Simulation summary

compound & space group & method & remark & result \\
\hline
Hf$_2$SiSe$_2$ & R$\bar{3}$m, no. 166 & r2SCAN+rVV10 & - & unit-cell volume (hexagonal axes) 336.1 Å³; number of atoms in the cell 15 \\
Ag$_{12}$AuIn$_3$ & P4/mmm, no. 123 & DFT (r2SCAN) & - & unit-cell volume 289.8 Å³; number of atoms in the cell 16 \\
Zn$_4$SeTe$_3$ & P4/mmm, no. 123 & HISS & - & unit-cell volume 179.4 Å³; number of formula units Z 1 \\
CN2S2Cl & Cmmm & r2SCAN+D4 & - & unit-cell volume (Z = 4) 576.2 Å³ \\
NbMoS$_3$Se & P3m1, no. 156 & optB88-vdW & - & unit-cell volume 119.9 Å³; number of formula units Z 1 \\
TiRh$_2$Si & Fmmm, no. 69 & DFT (PBEsol) & doubtful: it relaxed to a cell whose proportions differ from the given one's by over 8% & unit-cell volume (16 atoms) 214.6 Å³; volume per atom 13.41 Å³ \\
TiVPb$_2$S$_8$ & P$\bar{3}$m1, no. 164 & rVV10 & - & unit-cell volume (12 atoms) 264.1 Å³ \\
Th5Pt2In4 & Pbam & DFT (r2SCAN) & - & unit-cell volume 588.1 Å³; number of formula units Z 2; volume per atom 26.73 Å³ \\
WO$_3$ & Pm$\bar{3}$m, no. 221 & DFT (PBE) & - & unit-cell volume (Z = 1) 56.38 Å³ \\
Y$_2$CuGa & Fm$\bar{3}$m, no. 225 & DFT (r2SCAN) & - & unit-cell volume 351.6 Å³; number of formula units Z 4 \\
ordered Ba$_{0.5}$Ca$_{0.5}$ & P$\bar{3}$m1, no. 164 & DFT (r2SCAN) & - & unit-cell volume 212.2 Å³; number of atoms in the cell 4; volume per atom 53.06 Å³ \\
NiAl$_2$O$_4$ & Imma, no. 74 & r2SCAN+U+rVV10 & - & unit-cell volume 258.7 Å³; number of atoms in the cell 28 \\